Simulation summary

Task: estimate the DFT (r2SCAN) result for Nb3TlO8 in Immm.
Answer: unit cell volume (Z = 4) 752.6 Å³

Q: What does PET-MAD-S 1.6 (machine-learned potential) give for Al2InBAs4 in R3m?
A: The unit cell volume (hexagonal axes, 24 atoms) is 526.4 Å³.

Task: estimate the DFT (r2SCAN) result for ZrCu2Sr2S5 in C2/m.
Answer: unit cell volume 413.8 Å³ and number of formula units Z 2

Q: What does hybrid DFT (HSE06) give for AlScY2O6 in P21/c?
A: The conventional cell volume (Z = 2) is 223.0 Å³ and the volume per atom is 11.15 Å³.

Task: estimate the r2SCAN+rVV10 result for Bi2PoTe2 in R-3m.
Answer: unit cell volume (hexagonal axes, 15 atoms) 536.6 Å³

Task: estimate the DFT (r2SCAN) result for YBCS in Immm.
Answer: cell volume 224.5 Å³, number of formula units Z 4 and volume per atom 14.03 Å³

Q: What does PET-OMat-S (machine-learned potential) give for Zn4Cd2Mg6Te3Se9 in Pm?
A: The cell volume V is 671.5 Å³, the number of atoms in the cell is 24 and the volume per atom is 27.98 Å³.

Q: What does r2SCAN+rVV10 give for MgAg2CaF6 in P21/c?
A: The unit cell volume is 264.8 Å³, the number of formula units Z is 2 and the volume per atom is 13.24 Å³.

Q: What does DFT (PBEsol) give for CdCu2GeS2Te2 in P1?
A: The volume of the unit cell is 186.7 Å³, the number of atoms in the cell is 8 and the volume per atom is 23.33 Å³.

Task: estimate the DFT (PBE) result for niobium-tin in Pm-3m.
Answer: unit-cell volume (4 atoms) 76.40 Å³

Q: What does r2SCAN+U give for BaCrO3 in P63/mmc?
A: The cell volume V is 137.1 Å³ and the number of atoms in the cell is 10.

Task: estimate the DFT (PBE) result for Ge2BC2 in I4/mmm.
Answer: cell volume (10 atoms) 125.1 Å³

Task: estimate the DFT (r2SCAN) result for AgGa in Pm-3m.
Answer: volume of the unit cell (Z = 1) 34.77 Å³

Task: estimate the WC result for BiInBa2 in Amm2.
Answer: unit cell volume 315.8 Å³ and number of atoms in the cell 8

Task: estimate the DFT (r2SCAN) result for GeSnO4 in P321.
Answer: volume of the conventional unit cell (12 atoms) 245.9 Å³

Task: estimate the SevenNet-0+D3(BJ) (machine-learned potential) result for cadmium chloride in R-3m.
Answer: cell volume (hexagonal axes, Z = 3) 228.7 Å³ and volume per atom 25.41 Å³